Computed values

compound  space group  case  theory  remark  result
Fe6IrGe  P4/mmm, tetragonal  -  r²SCAN  -  CIE L* 81; CIE a* 2; CIE b* 4; chroma (C*ab) 4
YBi2Cu2O4  I4/mmm, tetragonal  -  r2SCAN+rVV10  -  mass per unit volume 7.93 g/cm3; decomposition energy (negative if stable) 295 meV atom⁻¹; energy of cohesion 4.67 eV atom⁻¹; N(EF) 0.11 per eV per atom
W2IrB2  P4/mbm, tetragonal  -  r²SCAN  -  C11 713 GPa; C12 176 GPa; C13 228 GPa; C33 547 GPa; C44 200 GPa; C66 225 GPa
ordered Rb0.5Li0.5I  Cmcm, orthorhombic  -  PBEsol  -  bulk modulus K 13 GPa
KV3O7  C2/m, monoclinic  -  r²SCAN  -  mass per unit volume 3.56 g/cm3; decomposition energy (negative if stable) 5 meV atom⁻¹; energy of cohesion 5.76 eV atom⁻¹
langasite-type Ca3Ga3TaSi2O14  -  -  HSE06  -  formation energy from the elements -2.8 eV atom⁻¹
a-SiO2/largely crystalline HfO2 with a layer of (Sr,Pr)Ox, Sr:Pr = 75:25  -  -  r2SCAN with HSE06's opening  a learned potential made the glass; 4f levels left out  calculated bandgap (slab calculation) 4.859 eV
MgZrN2  R-3m, rhombohedral  mobile holes (h⁺)  r2SCAN + SOC  -  thermoelectric power (TEP) at 600 K with doping of 1e+18 per cubic centimetre 721 uV/K; thermoelectric power (TEP) at 600 K with doping of 1e+19 per cubic centimetre 523 uV/K; thermoelectric power (TEP) at 600 K with doping of 1e+20 per cubic centimetre 326 uV/K; thermoelectric power (TEP) at 600 K with doping of 1e+21 per cubic centimetre 142 uV/K